Simulation summary

Crystal	Symmetry	Case	Functional	Remark	Result
C₁₄H₃₀N₄O₁₀	P1̄, #2	-	r2SCAN+rVV10	-	E_f -0.5 eV per atom
YCu₈Ga₄	I4/mmm, #139	-	r²SCAN	-	Y 4d PDOS at EF (states/eV/Y atom) 0.88; Cu 3d PDOS at EF (states/eV/Cu atom) 0.096; Ga 4s PDOS at EF (states/eV/Ga atom) 0.054; Ga 4p PDOS at EF (states/eV/Ga atom) 0.28
TiCuGe	Pnma	-	r²SCAN	-	rms displacement of Ge along the a axis at 298 K 0.075 Å; r.m.s. amplitude of vibration of germanium parallel to the b axis at 298 K 0.068 Å; u_rms of Ge along c at 298 K 0.078 Å
cubic ZrO₂ (110)/sillenite-type Bi₁₂SiO₂₀ (110) interface	-	-	r2SCAN+rVV10 with HSE06 band edges	-	valence band lineup (film measured from the substrate) -0.84 eV
Ta₂NbMn	P4/mmm, #123	-	r²SCAN	-	intraband plasma frequency 6.36 eV; Fermi velocity vF (rms) 6.23 ×10⁵ m/s; resistivity–mean free path product (ρλ) 7.85 ×10⁻¹⁶ Ω m²; smallest principal plasma frequency 5.11 eV; ħω_p (max) 6.90 eV; ρ0λ along the best axis 6.81 ×10⁻¹⁶ Ω m²
SrAu₂SnS₄	I222, #23	-	HSE06+SOC	-	intrinsic conductivity per unit relaxation time (σ/τ) at T = 900 K 0.00035 ×10¹⁸ per Ω m s
UPd₆Cu	P4/mmm, #123	-	r²SCAN	-	total magnetic moment per atom 0.0 μ_B/atom
NiPdGaF₆	C2/c, #15	-	r2SCAN+U	-	electron effective mass at 20° from [101] 2.3 mₑ
tetragonal MnAl (001) deposited on tetragonal Cu₂CdSnS₄ (001)	-	-	r2SCAN+rVV10	-	minimum distance across the interface d_min 2.41 Å; interface dipole barrier -1.05 eV
monoclinic SrNb₂O₆ (010) deposited on tetragonal ZnGeAs₂ (110)	-	-	r2SCAN+rVV10	-	ideal work of separation (W_sep) 0.62 J/m²; minimum distance across the interface d_min 1.90 Å; interface dipole barrier -1.16 eV
CsGeSbI₆	P312, #149	-	MACE-MPA-0 (machine-learned potential)	without LO-TO splitting	highest phonon wavenumber at q = 0 (without LO–TO splitting) 177 cm⁻¹
Ag₃F₄	I4̄2d, #122	-	r2SCAN and HSE06	signs depend on the cell's orientation	piezoelectric strain coefficient d14 13.9 pC/N; piezoelectric strain coefficient d36 6.4 pC/N
Ba2Pb(AsO4)2	R-3m	-	HSE	-	calculated energy band gap 5.3 eV
Ba₂MnScO₆	Fm3̄m, #225	-	HSE	-	maximum magnitude of the atomic-sphere moment μ(Mn) 2.56 Bohr magnetons; maximum magnitude of the atomic-sphere moment μ(O) 0.18 Bohr magnetons
Ag₃PtCl₆F₂	C2/m, #12	-	HSE	-	calculated energy band gap 0.1 eV
SrHfF₆	Cmme, #67	-	r²SCAN	-	a-axis hole mass mh,a 2.4 mₑ; effective mass of holes in the c direction 4.5 mₑ; effective hole mass parallel to b 7.9 mₑ
Nb₃Cu₂Al	P4/mmm, #123	-	GGA-PBEsol	-	lowest Γ-point phonon frequency excluding acoustic modes (imaginary reported as negative) 96.34 cm⁻¹; ρab (phonon-limited, 300 K) 13.16 uOhm cm; phonon-induced electrical resistivity in the c direction at room temperature 73.42 uOhm cm; dimensionless electron–phonon coupling λel-ph 0.434; electronic mean free path ℓ at room temperature 6.143 nm
CdCl2-type NiI2	R-3m	at 300 K	r2SCAN+U+rVV10	-	κL,a 6.4 W/m-K; phonon thermal conductivity along b 6.4 W/m-K; lattice thermal conductivity along [001] 0.80 W/m-K
o-MgB₁₂C₂	-	phosphorus on the carbon site	DD-RSH-CAM	-	(+/0) donor level above the valence band 3.02 eV; (+/0) donor level below the conduction band 0.05 eV
RbTe	Pbam	+0.8% uniaxial strain along [100]	GGA-PBEsol	-	lowest Γ-point phonon frequency excluding acoustic modes (imaginary reported as negative) 18.06 cm⁻¹
GeSSe	P3m1, #156	-	rVV10	-	V/N 22 Å^3/atom
KLiTlAs	R3m	on the lattice of KLiTlSb	CAM-B3LYP	doubtful: it relaxed to a cell whose proportions differ from the given one's by over 8%	calculated lowest direct band-gap energy E_dir 2.768 eV
szomolnokite (FeSO₄·H₂O)	-	-	PBE0	in its own antiferromagnetic order	total magnetic moment per atom 0.0 μ_B/atom
bcc neodymium	Im3̄m, #229	-	r²SCAN	-	average Bader volume per Nd atom 35.9 Å³